First-principles data

Calculations on a configurationally random alloy of (Ti0.238Mg0.762)2Rh (No. 139) with r2SCAN yield an average Ti–Ti nearest-neighbor distance of 3.13 angstrom, a mean nearest-neighbor Ti–Mg bond distance of 3.11 angstrom, a mean nearest-neighbor Ti–Rh bond distance of 2.55 angstrom, an average Mg–Mg nearest-neighbor distance of 3.08 angstrom and a mean nearest-neighbor Mg–Rh bond distance of 2.71 angstrom.
With r2SCAN+rVV10, we obtain for a configurationally random alloy of Hf0.619Cr0.381Se2 (No. 164) a mean nearest-neighbor Hf–Se bond distance of 2.65 angstrom and a mean nearest-neighbor Cr–Se bond distance of 2.54 angstrom.
Calculations on a random alloy of Pb0.933Cd0.067S (Fm-3m) with r2SCAN+rVV10 yield a mean nearest-neighbor Pb–S bond distance of 2.97 angstrom and a mean nearest-neighbor Cd–S bond distance of 2.80 angstrom.
Calculations on a configurationally random alloy of CuGa0.25Fe0.75S2 (No. 122) with r2SCAN yield a mean nearest-neighbor Ga–S bond distance of 2.29 angstrom and a mean nearest-neighbor Fe–S bond distance of 2.26 angstrom.
With r2SCAN, we obtain for a random alloy of Zr5Ge1.5Pt1.5 (P63/mcm) a mean nearest-neighbor Zr–Ge bond distance of 2.89 angstrom, a mean nearest-neighbor Zr–Pt bond distance of 2.90 angstrom, an average Ge–Ge nearest-neighbor distance of 3.36 angstrom, a mean nearest-neighbor Ge–Pt bond distance of 3.41 angstrom and an average Pt–Pt nearest-neighbor distance of 3.10 angstrom.
With r2SCAN+rVV10, we obtain for a random alloy of Cd0.629Zn0.371Te (F-43m) a mean nearest-neighbor Cd–Te bond distance of 2.81 angstrom and a mean nearest-neighbor Zn–Te bond distance of 2.65 angstrom.
Calculations on a configurationally random alloy of Sc0.233Zr0.767N (No. 225) with r2SCAN yield a mean nearest-neighbor Sc–N bond distance of 2.27 angstrom and a mean nearest-neighbor Zr–N bond distance of 2.29 angstrom.
With r2SCAN, we obtain for a random alloy of LaLu0.75Sc0.25O3 (Pnma) a mean nearest-neighbor Lu–O bond distance of 2.21 angstrom and a mean nearest-neighbor Sc–O bond distance of 2.13 angstrom.
With r2SCAN+rVV10, we obtain for a random alloy of In0.111Al0.889As (F-43m) a mean nearest-neighbor In–As bond distance of 2.60 angstrom and a mean nearest-neighbor Al–As bond distance of 2.46 angstrom.
With r2SCAN+rVV10, we obtain for a configurationally random alloy of CdMgTe (48.6% Cd) (No. 216) a mean nearest-neighbor Cd–Te bond distance of 2.82 angstrom and a mean nearest-neighbor Mg–Te bond distance of 2.79 angstrom.
With r2SCAN+U, we obtain for a random alloy of NiFeGeO4 (Fd-3m) a mean nearest-neighbor Ni–O bond distance of 2.08 angstrom and a mean nearest-neighbor Fe–O bond distance of 2.12 angstrom.
Calculations on a random alloy of InP0.489Sb0.511 (F-43m) with r2SCAN+rVV10 yield a mean nearest-neighbor In–P bond distance of 2.59 angstrom and a mean nearest-neighbor In–Sb bond distance of 2.79 angstrom.